With HSE06, we obtain for C12H9ClN2O4 in P-1, triclinic a computed band-gap energy of 3.45 eV.
With HSE06, we obtain for Cu3NbS4 in I-42m a formation enthalpy of -0.64 eV per atom.
With r²SCAN+rVV10 with HSE06 band edges, we obtain for Sn on Ga's site in zinc-blende GaSb in F-43m (in the growth that favours it most) (remark: further charges may be stable) a formation energy at the VBM for charge state +1 of 0.02 eV, a formation energy at the VBM for charge state 0 of 0.89 eV and a formation energy at the VBM for charge state -1 of 2.13 eV.
Calculations on Mg3Cr2Si3O12 garnet with r²SCAN+U yield a hydrostatic pressure coefficient of the energy gap of 14.2 meV/GPa, a computed slope of E_g versus the natural logarithm of volume of -2.36 eV, a computed derivative of the smallest direct gap with respect to ln V of -2.18 eV, a logarithmic derivative of the magnetic moment with respect to volume of 0.08 and an incompressibility K of 166 GPa.
Calculations on FePt8Cu2 in C2/m with r2SCAN yield a second-order elastic constant C46 of -1.4 GPa.
Calculations on MoOF4 in P21/c, monoclinic with r²SCAN+rVV10 yield a shear modulus of elasticity of 9.7 GPa, a Young's modulus of 24.5 GPa, a Poisson's ratio σ of 0.26, a ρ of 3.71 g/cm3, an incompressibility K of 16.8 GPa and an A_U of 0.26.
Calculations on Ca2LaMn4AmO12 in Pm, monoclinic with r²SCAN+U yield a computed insulating-spin bandgap of 3.56 eV.
With SCAN+rVV10, we obtain for VMnZn in I4mm a N(E) within ~0.2 eV of E_F of 0.549 states/eV per atom and an avg. Fermi velocity v_F of 1.708 10⁵ m/s.
Calculations on YIr2O6 in P-31m, trigonal with r2SCAN yield an energy lowering from the most stable collinear to a spiral spin structure of 0.0 meV per magnetic atom, a fraction of the spin-twist energy cost canceled by competing exchange interactions of 0.00 %, a spin-spiral turn angle between the closest neighbors that turn, measured from collinear alignment of 0.00 degrees and a spin rotation per unit length along the spiral propagation direction of 0 ° per nm.
Calculations on P-4m2 CdZnTe2(100) [zincblende (110)] on F-43m InSb(110) with r²SCAN+rVV10 (remark: not checked against measurements) yield an E_v(CdZnTe2) - E_v(InSb) of -0.59 eV and an E_c(CdZnTe2) - E_c(InSb) of 0.64 eV.
Calculations on Y4PtZn in F-43m, cubic with r2SCAN yield a reflectance dip wavelength of 740 nm and a R at the reflectance dip of 52 %.
Calculations on Ca2Rh3Pd in R-3m, rhombohedral with PBEsol yield a compression modulus of 134 GPa.
Calculations on YNiCuGa2 in I-4m2, tetragonal with r2SCAN yield a 400–700 nm absorption cross section per volume of a sphere in water in the small-particle limit of 29 μm²/μm³ and a 700–1350 nm absorption cross section per volume of a sphere in water in the small-particle limit of 5.3 μm²/μm³.
With HSE06 with spin–orbit coupling, we obtain for n-type carriers in CuPt2S4 in P2/m, monoclinic a S (600 K, doping 1e+18 cm⁻³) of -564 μV K⁻¹, a S (600 K, doping 1e+19 cm⁻³) of -373 μV K⁻¹, a S (600 K, doping 1e+20 cm⁻³) of -215 μV K⁻¹ and a S (600 K, doping 1e+21 cm⁻³) of -99 μV K⁻¹.
With r2SCAN, we obtain for Nb5Ga2Sn in Fmmm a D(E_F) with spin-orbit interaction of 0.66 per eV per atom.
With r2SCAN, we obtain for BaAu2Zn2 in P4/nmm, tetragonal a compression modulus of 65 GPa.